{"formula": "ZnPt₂Cr", "sg": "I4/mmm, No. 139", "xc": "DFT-r2SCAN", "energy of formation [eV/atom]": -0.5}
{"formula": "La₆SiSb₂Se₃", "sg": "C2/m, No. 12", "xc": "r2SCAN+rVV10", "energy of formation [eV/atom]": -1.8}
{"formula": "Pb₂FrF₅", "sg": "I4/mmm, No. 139", "xc": "DFT-PBEsol", "energy of formation [eV/atom]": -2.4}
{"formula": "CdNiCs₂H₆", "sg": "Fm3̄m, No. 225", "xc": "DFT-r2SCAN", "energy of formation [eV/atom]": -0.2}
{"formula": "Ti₃HfSi₂C₆", "sg": "P3m1, No. 156", "xc": "DFT-r2SCAN", "energy of formation [eV/atom]": -0.3}
{"formula": "CaGe2P2", "sg": "R-3m", "xc": "rVV10", "energy of formation [eV/atom]": -0.5}
{"formula": "LaSiBO5", "sg": "P31", "xc": "r2SCANh", "energy of formation [eV/atom]": -3.3}
{"formula": "Hf5MnZn4", "sg": "P4/mmm", "xc": "DFT-r2SCAN", "energy of formation [eV/atom]": -0.2}
{"formula": "In₂La₂BaS₇", "sg": "Pbam, No. 55", "xc": "revTPSS", "energy of formation [eV/atom]": -1.6}
{"formula": "Sn₃PtO₈", "sg": "Cmmm, No. 65", "xc": "DFT-HSE06", "energy of formation [eV/atom]": -1.4}
{"formula": "NbPb₂ScO₆", "sg": "P4/mmm, No. 123", "xc": "DFT-r2SCAN", "energy of formation [eV/atom]": -2.5}
{"formula": "Pd₆La₂AsP", "sg": "Pmmn, No. 59", "xc": "DFT-r2SCAN", "energy of formation [eV/atom]": -0.9}
{"formula": "HfRuCoAl", "sg": "F-43m", "xc": "SCAN", "energy of formation [eV/atom]": -0.8}
{"formula": "half-Heusler CoVGe", "xc": "RPA@r2SCAN", "energy of formation [eV/atom]": -0.4}
{"formula": "PdSmKO₃", "sg": "C2/m, No. 12", "xc": "DFT-HSE06", "energy of formation [eV/atom]": -2.1}
{"formula": "CuZn2Ge", "sg": "Pmm2", "xc": "DFT-r2SCAN", "energy of formation [eV/atom]": 0.2}
{"formula": "Ga₅Pt₃La₂", "sg": "Ibam, No. 72", "xc": "DFT-r2SCAN", "energy of formation [eV/atom]": -1.0}
{"formula": "InO", "sg": "I4/mmm, No. 139", "xc": "DFT-r2SCAN", "energy of formation [eV/atom]": -1.5}
{"formula": "InAg₃Cl₇", "sg": "Cm, No. 8", "xc": "r2SCAN+rVV10", "energy of formation [eV/atom]": -0.9}
{"formula": "Cr3Al9Si", "sg": "P63/mmc", "xc": "DFT-r2SCAN", "energy of formation [eV/atom]": -0.1}
{"formula": "Fe₂ZnO₄", "sg": "P3m1, No. 156", "measured": "Fe2ZnO4 (franklinite, Fd-3m): formation enthalpy -1188.1 kJ/mol (298.15 K)", "xc": "r2SCAN+U", "energy of formation [eV/atom]": -1.7}
{"formula": "ZnTi₂Hf", "sg": "P4/mmm, No. 123", "xc": "PET-MAD-S 1.6 (machine-learned potential)", "remark": "doubtful: it relaxed to a cell whose proportions differ from the given one's by over 8%", "energy of formation [eV/atom]": -0.1}
{"formula": "beryllonite (BeNaPO₄)", "xc": "DFT-HSE06", "energy of formation [eV/atom]": -2.6}
{"formula": "TiWRhAl3", "sg": "Amm2", "xc": "SevenNet-0 (machine-learned potential)", "energy of formation [eV/atom]": -0.6}